First-principles data

cubic SrNi4In (space group F-43m, no. 216)
functional: r²SCAN
colour CIELAB (L*): 81
colour CIELAB (a*): 2
colour CIELAB (b*): 19
colour CIELAB (C*): 19

ScCuAl4 (space group Cmcm)
functional: r²SCAN
electrons per atom (filled shells, Sc 3d): 2.0
band centre from the Fermi level (filled shells, Sc 3d): -2.06 eV
electrons per atom (filled shells, Cu 3d): 9.7
band centre from the Fermi level (filled shells, Cu 3d): -4.73 eV
electrons per atom (filled shells, Al 3p): 2.3
band centre from the Fermi level (filled shells, Al 3p): -3.97 eV

rhombohedral Ba2CoB2O6 (space group R-3m, no. 166)
functional: SOGGA
magnetic moment: 0.27 μB/atom

Cr2Ir3B5 (space group Imm2)
functional: r²SCAN
nearest neighbours (B–B): 1.75 Å
nearest neighbours (Cr–B): 2.11 Å
nearest neighbours (Ir–B): 2.12 Å

hexagonal Mg2ScZn6 (space group P6/mmm, no. 191)
functional: HSE06
formation energy: -0.17 eV/atom

trigonal Ba2(BO3)Br (space group P-3m1, no. 164)
functional: r²SCAN
bulk modulus: 48 GPa

hexagonal Ca2CuAuP2 (space group P-6m2, no. 187)
functional: r²SCAN
quadrupole coupling size (Cu): 49.8 MHz
highest NQR line (Cu): 24.9 MHz

hexagonal GdCo3B2 (space group P6/mmm, no. 191)
functional: r²SCAN
rms displacement at 298 K (Gd, c): 0.054 Å
rms displacement at 298 K (Gd, perpendicular to c): 0.070 Å
rms displacement at 298 K (Co, c): 0.067 Å
rms displacement at 298 K (Co, perpendicular to c): 0.055 Å
rms displacement at 298 K (B, c): 0.065 Å
rms displacement at 298 K (B, perpendicular to c): 0.072 Å

RaHo2Th(OH)12 (space group P-6)
functional: r²SCAN
remark: 4f moments left out
magnetic moment: 0.00 μB/atom

tetragonal LiZr3In4 (space group P4/mmm, no. 123)
functional: r²SCAN
absorption of a small sphere in water (400 to 700 nm): 12 μm²/μm³
absorption of a small sphere in water (700 to 1350 nm): 5.5 μm²/μm³

TmZrSb (space group I4/mmm)
functional: r²SCAN
plasma frequency: 3.40 eV
rms Fermi velocity: 3.36 ×10⁵ m/s
resistivity times mean free path: 16.0 ×10⁻¹⁶ Ω m²
lowest plasma frequency: 2.76 eV
highest plasma frequency: 3.68 eV
resistivity times mean free path along best axis: 13.8 ×10⁻¹⁶ Ω m²

monoclinic Ba2Mg3Ga2 (space group C2/m, no. 12)
functional: r²SCAN
remark: metallic, and in good metals electrons carry most of the heat
bulk over shear modulus: 2.23
longitudinal sound speed: 3.50 km/s
transverse sound speed: 1.85 km/s
mean sound speed: 2.07 km/s
Debye temperature: 198 K
minimum lattice thermal conductivity: 0.41 W/(m K)

monoclinic Ca4Nb2O9 (space group P21/c, no. 14), missing Ca atom (v_Ca), lattice site 4e (0.41, 0.05, 0.16), growth environment where the defect forms most readily
functional: r2SCAN with HSE06 band edges
remark: By its imaginary polar vibration the perfect crystal would distort at 0 K, and these numbers are for the undistorted form
formation energy with Fermi level in mid gap: 1.07 eV

V5Ru6Rh (space group Immm)
functional: r²SCAN
states at the Fermi level per eV per atom of its element (V 3d): 0.89
states at the Fermi level per eV per atom of its element (Ru 4d): 0.56
states at the Fermi level per eV per atom of its element (Rh 4d): 0.91

β-TiCu3
functional: PET-MAD-S 1.6 (machine-learned potential)
formation energy: -0.11 eV/atom

orthorhombic Pb2IrO6 (space group Pnnm, no. 58)
functional: HSE06
calculated band gap: 0.28 eV